Computed values

Compound  Symmetry  Functional  Result
intermetallic MnRu$_5$Ga$_4$  P4/mmm, no. 123  r²SCAN  conventional cell volume 134.4 Å³; number of atoms in the cell 10; volume per atom 13.44 Å³
Nb3Mo2Co  P4/mmm  HSE06  cell volume 94.16 Å³; number of formula units Z 1; volume per atom 15.69 Å³
Hg3Zn3SeTe5  P3m1  r²SCAN  volume of the conventional unit cell 372.0 Å³; number of formula units Z 1
Ga3AlN4  P3m1  GFN1-xTB (tight binding)  unit cell volume 205.0 Å³; number of atoms in the cell 16; volume per atom 12.81 Å³
CuInSe$_2$ (copper indium selenide)  P-4m2, no. 115  PET-OMAD-S (machine-learned potential)  conventional cell volume 96.40 Å³; number of atoms in the cell 4
beryllium zinc sulfide BeZnS$_2$  P3m1, no. 156  PET-OMAD-S (machine-learned potential)  volume of the unit cell (Z = 1) 66.75 Å³; volume per atom 16.69 Å³
barium indium nitride BaInN  P4/nmm, no. 129  rev-vdW-DF2  volume of the unit cell (Z = 2) 147.8 Å³
Rh2AgZn3  Cmmm  r²SCAN  volume of the unit cell 166.7 Å³; number of formula units Z 2